Computed values

[r2SCAN] Zr3CP (Cmcm, no. 63): Zr 4d PDOS per atom integrated over occupied states = 3.0, normalized first moment of the occupied Zr 4d projected density of states about EF = -2.32 eV, C 2p PDOS per atom integrated over occupied states = 3.3, normalized first moment of the occupied C 2p projected density of states about EF = -3.05 eV, P 3p PDOS per atom integrated over occupied states = 3.8, normalized first moment of the occupied P 3p projected density of states about EF = -3.85 eV